Sc3HfFePd3Sb4 in R3m was studied in r2SCAN+rVV10 (remark: the magnetic order is undecided), where its net moment per formula unit equals 1.00 μB.
Cs4InCrCl8 in I4/mmm was studied in r2SCAN+U, where its total magnetic moment equals 0.00 μB per formula unit.
Within SCAN, Y2Mo2O7 in Fd-3m is found to have a magnetic moment of 4.00 μB per formula unit.
Within r²SCAN, CaSc2S4 in Pnma is found to have a magnetic moment of 0.00 μB per formula unit.
Within HSE06, cristobalite-like BPO4 is found to have a total magnetic moment per formula unit of 0.00 μB.
BaBiO2Cl in Cmcm was studied in r²SCAN, where its total magnetic moment equals 0.00 μB per formula unit.
Co7Ru in Fm-3m was studied in r²SCAN, where its net magnetic moment equals 14.50 μB per formula unit.
MnFeAsO6 in P42nm was studied in r2SCAN+U, where its net magnetic moment equals 0.00 μB per formula unit.
MgNi10V2O16 in R-3m was studied in r2SCAN+U (remark: the magnetic order is undecided), where its magnetic moment equals 8.00 μB/formula unit.
Within r2SCAN+rVV10, ZnMoO4 in P2/c is found to have a magnetic moment per formula unit of 0.00 μB.
CeVO4 in P2/c was studied in r²SCAN, where its total magnetic moment equals 1.00 μB per formula unit.
Ta5C3 in Pbca was studied in r²SCAN, where its total spin moment equals 0.00 μB/formula unit.
Within r²SCAN, Ca4V2O7 in Cmce is found to have a net magnetisation per formula unit of 0.01 Bohr magnetons.
Pd2Hg in I41/amd was studied in r2SCAN+rVV10, where its net magnetic moment equals 0.00 μB/formula unit.
Within r²SCAN, MnPt5Cu2 in I4/mmm is found to have a net magnetic moment of 5.45 μB/formula unit.
Sr2BiV3O11 in P-1 was studied in r²SCAN, where its net magnetic moment equals 0.00 μB per formula unit.
KCo2Te2 in Cmmm was studied in r²SCAN, where its magnetic moment equals 0.00 μB per formula unit.
MnNi4Ga in C2/m was studied in r²SCAN, where its magnetic moment per formula unit equals 0.00 μB.
Ce2NpZrN4 in P2/m was studied in r²SCAN, where its magnetic moment per formula unit equals 0.00 μB.
Within PBE, LiMgNdHg in F-43m (remark: not the ground state) is found to have a net magnetic moment of 3.91 μB per formula unit.
Within r2SCAN+U, KBe3VF9 in P-6c2 is found to have a magnetic moment per formula unit of 0.00 μB.
VHfNbS6 in R3 was studied in LDA (remark: another spin order may be lower), where its net magnetic moment equals 1.34 μB per formula unit.
MoS2Br12 in C2/m was studied in r2SCAN+U+rVV10, where its total spin moment equals 0.00 μB/formula unit.
Tl2PtSiS4 in I4/mcm was studied in r2SCAN+rVV10, where its magnetic moment equals 0.00 μB/formula unit.
Within r²SCAN, CrNp2S6 in P21/c is found to have a total spin moment of 8.07 μB per formula unit.
AsPSe3 in P3 was studied in r2SCAN+rVV10, where its net magnetisation per formula unit equals 0.00 Bohr magnetons.
Ca8Mn7Si17O48 in P1 was studied in r2SCAN+U (remark: the magnetic order is undecided), where its magnetic moment equals 5.00 μB/formula unit.
Th4RhPd in I422 was studied in r²SCAN, where its magnetic moment per formula unit equals 0.00 μB.
Zn3BeSe4 in P-43m was studied in HSE06, where its total spin moment equals 0.00 μB per formula unit.
CoSn8 in P-62m was studied in r²SCAN, where its total magnetic moment equals 0.00 μB per formula unit.
MgMo3Co4Ge4 in P-43m was studied in r2SCAN+rVV10, where its total spin moment equals 0.00 μB/formula unit.
KSnCl3 in P21/m was studied in r2SCAN+rVV10, where its total magnetic moment equals 0.00 μB per formula unit.